DFT results

formula & space group & case & theory & result \\
\hline
Ga$_{4}$PdCa & Cmcm & - & r2SCAN & atomic volume 18.4 Å3/atom \\
HgCdSe$_{2}$ & P4/nmm & (2,2) superlattice & PBEsol & density of electronic states g(E) within roughly 0.4 eV on either side of the Fermi level 0.436 states/eV per atom \\
InGaP$_{2}$ (110) covered by NbCrN & - & - & r2SCAN & areal energy density of the interface 0.42 J/m2 \\
Ca$_{3}$Ge$_{2}$As$_{4}$ & P2$_{1}$/c & Sn$_\text{As}$, site multiplicity 4, Wyckoff letter e, coordinates 0.49 0.2 0.77 & r2SCAN with HSE06 band edges & ZPL (e⁻ capture at q = 0) 0.73 eV; Franck–Condon relaxation energy on electron trapping by the 0 charge state 0.19 eV; average vibrational quantum for electron capture by a centre of charge 0 24 meV; lower limit on the Huang–Rhys factor for electron capture by a center of charge 0 8.1; classical activation energy for non-radiative electron capture by a centre of charge 0 0.37 eV; peak emission energy E$_{em}$ for electron capture at charge 0 (if radiative) 0.54 eV \\